Simulation summary

When Ta3Pd in Cmmm is calculated with EAM (force field) (remark: doubtful: it relaxed to a cell whose proportions differ from the given one's by over 8%), the cell volume is 141.1 Å³, the number of formula units Z is 2 and the volume per atom is 17.64 Å³.